Calculated properties

Q: What does r²SCAN+rVV10 shifted to the HSE06 gap give for Cs2KAlAs2 [Ibam]?
A: The refractive index at 589 nm (along a) is 3.10, the refractive index at 589 nm (along b) is 2.99 and the refractive index at 589 nm (along c) is 3.07.

Task: estimate the r²SCAN+rVV10 result for triclinic C10H14LiN5O3 [P-1].
Answer: distance to the next valence band 0.00 eV

Q: What does r2SCAN give for ScNiAl5 [P4/mmm]?
A: The interband ε2 (0.5 eV) is 14, the interband ε2 (0.75 eV) is 15, the interband ε2 (1 eV) is 17, the interband ε2 (1.25 eV) is 20, the interband ε2 (1.5 eV) is 20 and the interband ε2 (2 eV) is 29.

Q: What does r²SCAN+rVV10 give for orthorhombic ScAlN2(010) [wurtzite (10-10)]/cubic PbSe(100)?
A: The work of separation is 1.21 J/m², the shortest distance across is 2.39 Å and the interface dipole is -1.33 eV.

Task: estimate the r2SCAN result for monoclinic ordered Mg0.25Zn0.75O [Cm].
Answer: volume 11.8 Å³/atom

Task: estimate the r2SCAN result for Ba2NiOsO6 [Fm-3m].
Answer: nearest neighbours (Os–O) 1.93 Å, nearest neighbours (Ni–O) 2.08 Å and nearest neighbours (Ba–O) 2.84 Å

Q: What does r2SCAN give for tetragonal GeIrZn [P4/nmm]?
A: The resistivity times mean free path along worst axis is 17.6 ×10⁻¹⁶ Ω m².

Task: estimate the r2SCAN result for hexagonal Al6CoGa2 [P-62m].
Answer: nearest neighbours (Co–Al) 2.42 Å and nearest neighbours (Ga–Al) 2.62 Å

Task: estimate the r2SCAN result for the neutral palladium vacancy (11-fold site) in tetragonal AsCuPd5 [P4/mmm] (periodic cell with 28 atoms).
Answer: density of states within about 0.4 eV of the Fermi level 0.535 states/eV per atom

Task: estimate the r2SCAN result for tetragonal Cu4MnTiZn2 [P4/mmm].
Answer: field gradient Vzz (Ti) -1.33 ×10²¹ V/m², field gradient's asymmetry (Ti) 0.00, quadrupole coupling size (Ti) 7.95 MHz, highest NQR line (Ti) 1.70 MHz, field gradient Vzz (Mn) 0.16 ×10²¹ V/m² and field gradient's asymmetry (Mn) 0.00

Q: What does HSE06 give for monoclinic AlBLi2O4(100) [P21/c] (terminated by O over Li, from the bulk band edges)?
A: The surface ionization energy is 8.15 eV.

Q: What does r2SCAN give for cubic RhTiZn2 [F-43m]?
A: The states at the Fermi level is 0.73 per eV per atom.

Q: What does r2SCAN give for hexagonal C2Hf4SeTe [P-6m2]?
A: The bulk modulus is 159 GPa.

Task: estimate the HSE06 result for SrNi2Te3O8Cl2 [P21/c].
Answer: calculated band gap 4.28 eV

Task: estimate the r2SCAN result for Hf5Zr [P-62m].
Answer: formation energy 0.01 eV/atom

Task: estimate the r2SCAN result for monoclinic digallium trisulfide.
Answer: mean Bader charge (Ga) 1.32 e and mean Bader charge (S) -0.88 e

Q: What does r²SCAN+rVV10 give for orthorhombic FrH8N3 [C2221]?
A: The field gradient Vzz (Fr) is -21.8 ×10²¹ V/m² and the field gradient's asymmetry (Fr) is 0.98.

Task: estimate the r2SCAN result for hexagonal zirconium nickel stannide [P63mc].
Answer: interband ε2 (3 eV) 17 and interband ε2 (5 eV) 13

Q: What does r2SCAN give for trigonal F6KNaTe [P312]?
A: The electrons per atom (filled shells, K 3p) is 6.0, the band centre from the valence band top (filled shells, K 3p) is -11.29 eV, the electrons per atom (filled shells, Te 5s) is 1.8, the band centre from the valence band top (filled shells, Te 5s) is -7.88 eV, the electrons per atom (filled shells, Te 5p) is 1.4 and the band centre from the valence band top (filled shells, Te 5p) is -5.84 eV.

Task: estimate the HSE06 result for NiMn3Cl8 [C222].
Answer: sizes of the largest moments within atomic spheres (Mn) 4.49 μB and sizes of the largest moments within atomic spheres (Ni) 1.70 μB

Task: estimate the HSE06 + SOC result for Zn0.625Mg0.375S0.125Se0.875/ZnS0.125Se0.8125Te0.0625 on GaAs(001).
Answer: electron barrier from the first layer into the second -0.070 eV, hole barrier from the first layer into the second -0.472 eV, calculated first layer's gap 2.747 eV and calculated second layer's gap 2.205 eV

Task: estimate the HSE06 result for a (001) thin film of KNaSe2Zn (film thickness ~8 Å, plane indexed on the ordered lattice, S replacing the outermost Se atoms).
Answer: calculated band gap 3.07 eV

Q: What does r²SCAN+U give for Sr4MnTaO8 [Cmmm]?
A: The sizes of spin moments (with spin-orbit coupling, Mn) is 3.36 μB.

Q: What does r2SCAN give for La4Al2O9 [P21/c]?
A: The volume is 15.8 Å³/atom.